{"formula": "Ti2TeS6", "sg": "C2/m", "xc": "r²SCAN+rVV10", "elastic constant (C44) [GPa]": 32.2, "elastic constant (C55) [GPa]": 39.2, "elastic constant (C66) [GPa]": 28.6, "elastic constant (C15) [GPa]": 22.4, "elastic constant (C25) [GPa]": 9.5, "elastic constant (C35) [GPa]": 32.8}
{"formula": "Ir2WGa intermetallic", "sg": "P4/mmm", "xc": "r2SCAN", "elastic constant (C11) [GPa]": 573, "elastic constant (C12) [GPa]": 134, "elastic constant (C13) [GPa]": 220, "elastic constant (C33) [GPa]": 363, "elastic constant (C44) [GPa]": 142, "elastic constant (C66) [GPa]": 120}
{"formula": "Th3P4", "sg": "I-43d", "xc": "r2SCAN", "elastic constant (C11) [GPa]": 195, "elastic constant (C12) [GPa]": 68.5, "elastic constant (C44) [GPa]": 58.3}
{"formula": "barium iridium nitride (Ba2IrN2)", "sg": "I4/mmm", "xc": "r2SCAN", "elastic constant (C11) [GPa]": 96.0, "elastic constant (C12) [GPa]": 44.7, "elastic constant (C13) [GPa]": 36.4, "elastic constant (C33) [GPa]": 147, "elastic constant (C44) [GPa]": 20.2, "elastic constant (C66) [GPa]": 42.1}
{"formula": "SrPd2Zn intermetallic", "sg": "R-3m", "xc": "r2SCAN", "elastic constant (C11) [GPa]": 144, "elastic constant (C12) [GPa]": 60.4, "elastic constant (C13) [GPa]": 59.0, "elastic constant (C33) [GPa]": 156, "elastic constant (C44) [GPa]": 27.2, "elastic constant (C14) [GPa]": 3.9}
{"formula": "La3Au2Sn2 intermetallic", "sg": "C2/m", "xc": "r2SCAN", "elastic constant (C46) [GPa]": 1.3}
{"formula": "Ti2Nb2Mo3", "sg": "C2/m", "xc": "r2SCAN", "elastic constant (C11) [GPa]": 258, "elastic constant (C12) [GPa]": 173, "elastic constant (C13) [GPa]": 128, "elastic constant (C22) [GPa]": 260, "elastic constant (C23) [GPa]": 142, "elastic constant (C33) [GPa]": 304}
{"formula": "NaMn3(HPO4)2(PO4)", "sg": "C2/c", "xc": "r²SCAN+U", "elastic constant (C11) [GPa]": 142, "elastic constant (C12) [GPa]": 61.0, "elastic constant (C13) [GPa]": 71.5, "elastic constant (C22) [GPa]": 175, "elastic constant (C23) [GPa]": 68.8, "elastic constant (C33) [GPa]": 162}